{"formula": "amorphous Hf0.82La0.18O1.91", "xc": "r²SCAN+rVV10", "remark": "a learned potential made the glass; this method failed its lab check; its conductivities tend to be low", "vibrational thermal conductivity at 100 K in the Allen–Feldman model [W/m·K]": 0.406, "vibrational thermal conductivity at 150 K in the Allen–Feldman model [W/m·K]": 0.552, "vibrational thermal conductivity at 200 K in the Allen–Feldman model [W/m·K]": 0.663, "vibrational thermal conductivity at 250 K in the Allen–Feldman model [W/m·K]": 0.742, "vibrational thermal conductivity at 400 K in the Allen–Feldman model [W/m·K]": 0.868, "vibrational thermal conductivity at 500 K in the Allen–Feldman model [W/m·K]": 0.906}
{"formula": "Rh (rhodium metal)", "xc": "r²SCANh", "second-order elastic constant C33 [GPa]": 473, "second-order elastic constant C44 [GPa]": 208, "second-order elastic constant C66 [GPa]": 208, "lab value": "C44 184 GPa (single crystal)"}
{"formula": "LuCuTe2", "sg": "P3m1", "xc": "r²SCANh", "εs": 15.5}
{"formula": "Ba2Ni7F18", "sg": "P-1", "xc": "r²SCAN+U", "compression modulus [GPa]": 84}
{"formula": "La2IrAu3Ge4", "sg": "P4mm", "xc": "PBEsol + spin-orbit coupling", "Eliashberg coupling constant λ": 0.44, "relative contribution of the three lowest phonon branches to λ [%]": 24, "superconducting transition temperature [K]": 0.36, "anisotropic superconducting transition temperature [K]": 0.36, "Tc (McMillan) [K]": 0.43, "superconducting transition temperature from the Allen–Dynes formula [K]": 0.44}
{"formula": "Ir2Ni2Ge3Si", "sg": "Pm", "xc": "PET-OMat-S (machine-learned potential)", "compression modulus [GPa]": 152}
{"formula": "SrFe2O6", "sg": "P-31m", "xc": "r2SCAN meta-GGA", "remark": "not the ground state", "V/N [Å³/atom]": 12.3}
{"formula": "Y3AuCu2", "sg": "P4/mmm", "xc": "r2SCAN meta-GGA", "ρ(300 K) [uOhm cm]": 25.7}
{"formula": "AlP(100) [F-43m] grown on AlInAs2(001) [P-4m2] [zincblende (100)]", "xc": "r²SCAN+rVV10", "minimum interfacial distance [Å]": 2.42}
{"formula": "Bi2O3", "sg": "R-3c", "xc": "r2SCAN meta-GGA", "remark": "doubtful", "mass density [g/cm^3]": 9.576, "average nearest-neighbor distance ⟨dNN⟩ [Å]": 2.244, "lattice constant a [Å]": 6.368, "c [Å]": 13.80, "mean distance d_avg of the 6 nearest atoms from the Bi site [Å]": 2.390, "lab value": "Bi2O3 (α, P21/c): density 9.39 g/cm³"}
{"formula": "Ag8ZnAl2", "sg": "C2/m", "xc": "r2SCAN meta-GGA", "C44 [GPa]": 50.3, "C55 [GPa]": 15.3, "C66 [GPa]": 51.9, "C15 [GPa]": -17.7, "C25 [GPa]": 2.9, "C35 [GPa]": 12.3}
{"formula": "TlCr3O8", "sg": "P-3", "xc": "r²SCAN+U", "me* (DOS) [m0]": 5.9, "effective density of states in the conduction band at room temperature [cm⁻³]": 3.6e+20, "energy separation to the next conduction band of the same spin [eV]": 0.00, "energy offset to the CBM of the other spin channel [eV]": 0.03, "mh* [m0]": 3.8, "effective hole mass for density of states calculations [m0]": 5.7}
{"formula": "CsTl2MnBr5", "sg": "I4/mcm", "xc": "r²SCAN+U+rVV10", "ΔE_hull [meV/atom]": 23, "mass density [g/cm^3]": 5.51, "heat of formation with spin-orbit effects included [eV/atom]": -1.273}
{"formula": "GaTh5Se4", "sg": "I4/m", "xc": "r²SCAN+rVV10", "occupation n_5f per Th atom": 0.6, "occupied Th 5f band centre relative to EF [eV]": -1.77, "occupation n_4p per Se atom": 4.2, "occupied Se 4p band centre relative to EF [eV]": -4.99}
{"formula": "Pb4SrTe5", "sg": "R-3m", "case": "+1.6% biaxial strain in the (0001) plane", "xc": "r2SCAN meta-GGA", "hole conductivity effective mass (directional harmonic mean) [m0]": 0.206, "ΔE vs. the undeformed cell [meV/atom]": 3.233, "average of the two in-plane principal stresses (tension taken as positive) [GPa]": 0.911}
{"formula": "Ca2Rh2InSn3", "sg": "Cm", "xc": "r2SCAN meta-GGA", "remark": "metallic, and in good metals electrons carry most of the heat", "ratio of bulk to shear moduli (K/G)": 1.97, "longitudinal sound velocity [km/s]": 4.24, "shear wave velocity [km/s]": 2.33, "average sound velocity [km/s]": 2.60, "Debye temperature TD [K]": 276, "minimum lattice contribution to the thermal conductivity [W/m·K]": 0.63}
{"formula": "Al3PAs2", "sg": "Imm2", "xc": "DFT (PBEsol)", "lowest q = 0 optical phonon frequency ν_opt (minus sign if imaginary) [cm^-1]": 91.90, "mean clamped-ion dielectric constant": 9.139, "orientation-averaged phonon thermal conductivity at room temperature [W/m·K]": 43.67, "directionally averaged lattice thermal conductivity at room temperature without isotope scattering [W/m·K]": 43.67, "n∞ (orientational average)": 3.023}
{"formula": "CdSe0.9Te0.1", "sg": "P63mc", "case": "random alloy", "xc": "HSE06 hybrid DFT", "calculated band gap [eV]": 1.53}
{"formula": "1T-rhodium ditelluride", "xc": "optB86b-vdW", "calculated band gap [eV]": 0.00, "lab value": "RhTe2 (phase not stated): band gap 0 eV (a metal, no gap)"}
{"formula": "Ba2Hf3O8", "sg": "C2/m", "case": "Cl on O's site, site 4i at 0.4 0 0.53", "xc": "r²SCAN with HSE06 band edges", "remark": "further charges may be stable", "emission FWHM at room temperature for hole capture in charge state 0 [eV]": 0.70}
{"formula": "K2PbZnCl6", "sg": "R-3", "xc": "r²SCAN+rVV10", "effective mass of electrons [m0]": 0.50}
{"formula": "Sc3ZrAg2", "sg": "P4/mmm", "xc": "r2SCAN meta-GGA", "Drude plasma frequency [eV]": 3.70, "Fermi-surface rms average of vF [×10⁵ m/s]": 3.62, "λ × ρ0 [×10⁻¹⁶ Ω m²]": 13.5, "ωp,min [eV]": 2.80, "maximum Drude plasma frequency [eV]": 4.08, "resistivity scaling figure of merit ρλ for the best axis [×10⁻¹⁶ Ω m²]": 11.5}
{"formula": "V10Mn", "sg": "C2/m", "case": "(010) surface, ending in V10Mn over V10Mn", "xc": "r2SCAN meta-GGA", "isotropic part of the surface stress tensor (positive for tension) [N/m]": 0.4}
{"formula": "ZrVGe", "sg": "P4/nmm", "xc": "DFT (PBEsol)", "lowest q = 0 optical phonon frequency ν_opt (minus sign if imaginary) [cm^-1]": 122.8}
{"formula": "Mg3HgTe4", "sg": "P-43m", "xc": "r²SCAN+rVV10", "remark": "no self-trapped carrier was found", "stabilisation energy of the self-trapped hole relative to the delocalised hole [eV]": 0.00}
{"formula": "NaLiBrCl", "sg": "P63mc", "xc": "r²SCAN+rVV10", "effective mass of electrons [m0]": 0.42}
{"formula": "Ti3V2Ge3", "sg": "P63/mcm", "xc": "r2SCAN meta-GGA", "C11 [GPa]": 289, "C12 [GPa]": 132, "C13 [GPa]": 36.1, "C33 [GPa]": 319, "C44 [GPa]": 79.2}
{"formula": "Be substituting for Ga at the NiAl(001)/GaAs(001) interface", "case": "sheet concentration of 1.56×10¹⁴ atoms/cm²", "xc": "r2SCAN meta-GGA", "remark": "a lone dopant may differ; an idealized interface; this method failed its lab check on Si and Ge", "barrier height for electrons (ΦB,n) [eV]": 0.82, "φB,p [eV]": 0.14}
{"formula": "LiPb2BiSe4", "sg": "P2/m", "xc": "r²SCAN+rVV10 shifted to the HSE06 gap", "calculated absorption onset energy minus bandgap [eV]": 0.51, "lowest photon energy with direct absorption coefficient α_dir ≥ 10 μm⁻¹ [eV]": 1.49, "α at 589 nm (direct transitions only) [per μm]": 50, "ideal solar cell efficiency η (thickness L = 0.5 μm, direct absorption) [%]": 7.1}
{"formula": "Zr0.75Mn0.25O2", "sg": "P21/c", "case": "random alloy", "xc": "HSE06 hybrid DFT", "calculated band gap [eV]": 2.99}
{"formula": "Cd2Hg2SeTe3", "sg": "Pm", "case": "Mn_Cd center (next to 1 Se and 3 Te), substituted fraction x = 1/8", "xc": "PET-OMat-S (machine-learned potential)", "substitutional energy [eV]": 0.57}
{"formula": "Cs2GeCl6 (cesium hexachlorogermanate)", "sg": "Fm-3m", "xc": "HSE06+BSE", "Eb (lowest direct exciton) [eV]": 1.627, "first bright exciton energy EX [eV]": 2.632}